Computed values

At the r2SCAN+rVV10 level, triclinic AuF16H4Sb2 (P-1) shows a hole mass (at 2° from a) of 9.3 m_e. At the r²SCAN level, tetragonal tungsten(VI) oxide (P-421m) shows a hole mass (in the ab plane) of 1.1 m_e. At the r2SCAN+rVV10 level, rhombohedral BrPSrZn (R-3m) shows a hole mass (in the ab plane) of 0.60 m_e. At the r2SCAN+rVV10 level, orthorhombic Rb3ScBi2 intermetallic (Ibam) shows a hole mass (along c) of 0.40 m_e, a hole mass (along a) of 0.95 m_e and a hole mass (along b) of 36 m_e. According to r2SCAN+U, rhombohedral zinc manganese tin oxide (ZnMn2SnO6) (R3) has a hole mass (in the ab plane) of 1.2 m_e and a hole mass (along c) of 1.6 m_e. According to r²SCAN, orthorhombic chromium ruthenium phosphide (CrRuP) (Pnma) has a hole mass (along a) of 0.50 m_e, a hole mass (along b) of 1.1 m_e and a hole mass (along c) of 2.8 m_e. At the r2SCAN+U level, rhombohedral actinium zinc cobalt oxide (Ac2ZnCoO6) (R-3) shows a hole mass (in the ab plane) of 1.3 m_e and a hole mass (along c) of 1.1 m_e. At the r²SCAN level, monoclinic strontium beryllium oxide (Sr3Be2O5) (P21/c) shows a hole mass (along [10−1]) of 1.9 m_e, a hole mass (along b) of 3.0 m_e and a hole mass (at 24° from the normal to the bc plane) of 7.0 m_e. According to r²SCAN, monoclinic rubidium chromium fluoride (Rb2CrF8) (C2/m) has a hole mass (along b) of 14 m_e. At the r²SCAN level, PbPaF7 (P21/m) shows a hole mass (along b) of 0.93 m_e, a hole mass (at 3° from [101]) of 1.1 m_e and a hole mass (at 21° from [10−1]) of 2.3 m_e. At the r2SCAN+rVV10 level, monoclinic C16H12Cl4N2 (P21/c) shows a hole mass (along b) of 2.6 m_e. According to r2SCAN+U, CrFeNiO4 spinel (P4122) has a hole mass (in the ab plane) of 6.5 m_e and a hole mass (along c) of 14 m_e. According to r²SCAN, orthorhombic rubidium barium protactinium oxide (RbBa2PaO5) (Immm) has a hole mass (along c) of 1.2 m_e, a hole mass (along b) of 2.1 m_e and a hole mass (along a) of 3.5 m_e. At the r2SCAN+rVV10 level, monoclinic Sr(SH)2·2H2O (C2/m) shows a hole mass (at 2° from a) of 1.9 m_e, a hole mass (along b) of 2.2 m_e and a hole mass (at 2° from the normal to the ab plane) of 7.6 m_e. According to r²SCAN, trigonal B12H12Ra (P31c) has a hole mass (in the ab plane) of 17 m_e and a hole mass (along c) of 12 m_e. According to r2SCAN+rVV10, trigonal thallium lead lanthanum bromide (TlPbLaBr6) (P-31c) has a hole mass (in the ab plane) of 0.90 m_e and a hole mass (along c) of 1.4 m_e.